Calculated properties

compound & symmetry & case & theory & remark & result \\
\hline
Sr3RhGe3 & Cmcm, #63 & - & DFT (r2SCAN) & - & field gradient Vzz (Rh) -3.67 ×10²¹ V/m²; field gradient's asymmetry (Rh) 0.95 \\
Sb4AsTe7 & P-3m1, #164 & - & r2SCAN+rVV10 & - & states at the Fermi level 0.41 per eV per atom \\
Sc3PtGa5 & P-62m, #189 & - & DFT (r2SCAN) & - & shear modulus 73.4 GPa; Young's modulus 180 GPa; Poisson ratio 0.23; density 7.19 g/cm³; hydrostatic bulk modulus 110 GPa; universal anisotropy index 0.17 \\
Cu5As & P-62m & - & DFT (r2SCAN) & - & electrons per atom (filled shells, Cu 3d) 9.8; band centre from the Fermi level (filled shells, Cu 3d) -3.10 eV; electrons per atom (filled shells, As 4s) 1.8; band centre from the Fermi level (filled shells, As 4s) -11.53 eV; electrons per atom (filled shells, As 4p) 4.1; band centre from the Fermi level (filled shells, As 4p) -4.82 eV \\
AgAu3Al2 & Amm2 & - & DFT (PBEsol) & - & formation energy -0.32 eV/atom \\
Fm-3m ZrO2(111) on P63/mmc MoTe2(0001) & - & - & r2SCAN+rVV10 with HSE06 band edges & - & valence offset (film less substrate) -2.38 eV; conduction offset (film less substrate) 1.41 eV \\
Cu4SiP8 & I41/a, #88 & H_{i} defect, growth conditions giving the lowest defect formation energy & r2SCAN with HSE06 band edges & - & formation energy with Fermi level at valence band top (charge +1) 0.72 eV; formation energy with Fermi level at valence band top (charge -1) 3.26 eV \\
Sc2PO & R-3m, #166 & - & DFT (r2SCAN) & - & interband ε2 (0.5 eV) 6.8; interband ε2 (0.75 eV) 17; interband ε2 (1 eV) 11; interband ε2 (1.25 eV) 5.1; interband ε2 (1.5 eV) 6.1; interband ε2 (2 eV) 7.6 \\
Ni(VO)2(PO4)2 & P21/c & - & r2SCAN+U & - & vibrational free energy (50 K) 90 meV/atom; vibrational free energy (100 K) 89 meV/atom; vibrational free energy (200 K) 83 meV/atom; vibrational free energy (298 K) 70 meV/atom; vibrational free energy (600 K) 0.0 meV/atom; vibrational free energy (1000 K) -145 meV/atom \\
R-3 CrI3(0001) on Fm-3m Rb2Te(111) & - & - & r2SCAN+rVV10 with HSE06 band edges & - & valence offset (film less substrate) -0.81 eV; conduction offset (film less substrate) -1.86 eV \\
LaSnSe & P4/nmm, #129 & - & r2SCAN+rVV10 & - & permittivity at 633 nm (ε1) 3.9; permittivity at 633 nm (ε2) 4.0 \\
V4Rh5Pt4 & I4/m, #87 & - & DFT (r2SCAN) & metallic, and in good metals electrons carry most of the heat & bulk over shear modulus 2.19; longitudinal sound speed 5.45 km/s; transverse sound speed 2.90 km/s; mean sound speed 3.24 km/s; Debye temperature 401 K; minimum lattice thermal conductivity 1.1 W/(m K) \\
LiSi2N3 & Cmc21, #36 & V_{N} defect, 4a site (0, 0.23, 0.57), most favorable growth conditions for the defect & r2SCAN with HSE06 band edges & further charges may be stable & formation energy with Fermi level at valence band top (charge +3) -1.66 eV; formation energy with Fermi level at valence band top (charge +2) -1.32 eV; formation energy with Fermi level at valence band top (charge +1) -1.06 eV; formation energy with Fermi level at valence band top (charge 0) 2.86 eV; formation energy with Fermi level at valence band top (charge -1) 7.34 eV; formation energy with Fermi level at valence band top (charge -2) 12.87 eV \\
CaCuCmO3Cl & P4/nmm, #129 & - & r2SCAN+U & - & field gradient Vzz (Ca) 0.35 ×10²¹ V/m²; field gradient's asymmetry (Ca) 0.03; quadrupole coupling size (Ca) 0.343 MHz; highest NQR line (Ca) 0.073 MHz; field gradient Vzz (Cu) -7.83 ×10²¹ V/m²; field gradient's asymmetry (Cu) 0.00 \\
FeNi5Al2 & Pbam & - & DFT (r2SCAN) & - & plasma frequency 3.27 eV; rms Fermi velocity 3.20 ×10⁵ m/s; resistivity times mean free path 18.4 ×10⁻¹⁶ Ω m²; lowest plasma frequency 3.17 eV; highest plasma frequency 3.44 eV; resistivity times mean free path along best axis 15.6 ×10⁻¹⁶ Ω m² \\
BaAg2GeSe3S & P1 & - & DFT (r2SCAN) & - & r2SCAN gap without the coupling 0.60 eV \\